At the r2SCAN with HSE06 band edges level, the point defect Ba_Cs in TiNaCsO₃ (space group Cmcm) (optimal growth conditions for forming the defect) (remark: further charges may be stable) shows an energy of formation for net charge +1 with the electron chemical potential at the VBM of -3.52 eV and an energy of formation for net charge 0 with the electron chemical potential at the VBM of 0.65 eV. At the r2SCAN with HSE06 band edges level, the point defect N_O in Ti₃ZrPb₄O₁₂ (space group I4mm) (position 8d, fractional coordinates 0.25, 0, 0.82, growth limit with the lowest E_form for this defect) shows an energy of formation for net charge +1 with the electron chemical potential at the VBM of 2.82 eV, an energy of formation for net charge 0 with the electron chemical potential at the VBM of 3.46 eV and an energy of formation for net charge -1 with the electron chemical potential at the VBM of 4.18 eV. According to r2SCAN with HSE06 band edges, the point defect Va_As in chalcopyrite ZnSiAs₂ (space group I-42d) (optimal growth conditions for forming the defect) has an energy of formation for net charge +1 with the electron chemical potential at the VBM of 2.00 eV, an energy of formation for net charge 0 with the electron chemical potential at the VBM of 2.53 eV, an energy of formation for net charge -1 with the electron chemical potential at the VBM of 3.10 eV, an energy of formation for net charge -2 with the electron chemical potential at the VBM of 4.43 eV and an energy of formation for net charge -3 with the electron chemical potential at the VBM of 6.16 eV. At the r2SCAN with HSE06 band edges level, the point defect Al_Sc in ordered Sc₀.₂₅Al₀.₇₅N (space group Cm) (optimal growth conditions for forming the defect) (remark: further charges may be stable; Its formation energy is below zero at every Fermi level, so either the crystal takes up this defect in bulk, or a competing phase that would limit it isn't listed) shows an energy of formation for net charge +2 with the electron chemical potential at the VBM of -1.20 eV, an energy of formation for net charge +1 with the electron chemical potential at the VBM of -1.77 eV and an energy of formation for net charge 0 with the electron chemical potential at the VBM of -1.32 eV. At the r2SCAN with HSE06 band edges level, the point defect Mg_Y in Mo₄Y₂O₁₅ (space group P2₁/c) (optimal growth conditions for forming the defect) shows an energy of formation for net charge +1 with the electron chemical potential at the VBM of 1.78 eV, an energy of formation for net charge 0 with the electron chemical potential at the VBM of 2.54 eV and an energy of formation for net charge -1 with the electron chemical potential at the VBM of 3.93 eV. At the r2SCAN with HSE06 band edges level, N on O's site in Li2HfO3 (space group C2/c) (site 4c at 0.25 0.25 0, in the growth that favours it most) (remark: further charges may be stable) shows an energy of formation for net charge +3 with the electron chemical potential at the VBM of -1.94 eV, an energy of formation for net charge 0 with the electron chemical potential at the VBM of 2.23 eV and an energy of formation for net charge -1 with the electron chemical potential at the VBM of 4.34 eV. At the r2SCAN with HSE06 band edges level, In on Zn's site in beta-Zn2P2O7 (space group C2/m) (in the growth that favours it most) shows an energy of formation for net charge +1 with the electron chemical potential at the VBM of -2.97 eV, an energy of formation for net charge 0 with the electron chemical potential at the VBM of 1.89 eV and an energy of formation for net charge -1 with the electron chemical potential at the VBM of 6.36 eV. According to r2SCAN+rVV10 with HSE06 band edges, the point defect Li_Cd in ordered Cd₀.₅Zn₀.₅Se (space group Cm) (2a site (0, 0, 0), most favorable growth conditions for the defect) has an energy of formation for net charge +1 with the electron chemical potential at the VBM of 1.38 eV, an energy of formation for net charge 0 with the electron chemical potential at the VBM of 1.00 eV and an energy of formation for net charge -1 with the electron chemical potential at the VBM of 1.06 eV. According to r2SCAN with HSE06 band edges, the point defect C_O in AlGeO₃ (space group P-31m) (optimal growth conditions for forming the defect) has an energy of formation for net charge +4 with the electron chemical potential at the VBM of 2.75 eV, an energy of formation for net charge +3 with the electron chemical potential at the VBM of 3.06 eV, an energy of formation for net charge +2 with the electron chemical potential at the VBM of 2.80 eV, an energy of formation for net charge +1 with the electron chemical potential at the VBM of 4.00 eV, an energy of formation for net charge 0 with the electron chemical potential at the VBM of 5.47 eV and an energy of formation for net charge -1 with the electron chemical potential at the VBM of 8.61 eV. According to r2SCAN with HSE06 band edges, the point defect N_O in RbOH·H₂O (space group Cmc2₁) (4a site (0, 0.47, 0.1), most favorable growth conditions for the defect) has an energy of formation for net charge +1 with the electron chemical potential at the VBM of 2.13 eV, an energy of formation for net charge 0 with the electron chemical potential at the VBM of 3.66 eV and an energy of formation for net charge -1 with the electron chemical potential at the VBM of 5.91 eV. According to r2SCAN with HSE06 band edges, the point defect Va_Ge in ordered Ge₀.₂₅Si₀.₇₅ (space group P-4m2) (optimal growth conditions for forming the defect) has an energy of formation for net charge +1 with the electron chemical potential at the VBM of 4.09 eV, an energy of formation for net charge 0 with the electron chemical potential at the VBM of 3.78 eV, an energy of formation for net charge -1 with the electron chemical potential at the VBM of 4.49 eV, an energy of formation for net charge -2 with the electron chemical potential at the VBM of 5.47 eV and an energy of formation for net charge -3 with the electron chemical potential at the VBM of 7.18 eV. At the r2SCAN+rVV10 with HSE06 band edges level, the point defect Hᵢ in Cd₂HgMgS₄ (space group I-42m) (optimal growth conditions for forming the defect) (remark: further charges may be stable) shows an energy of formation for net charge +1 with the electron chemical potential at the VBM of -0.16 eV and an energy of formation for net charge -1 with the electron chemical potential at the VBM of 4.12 eV.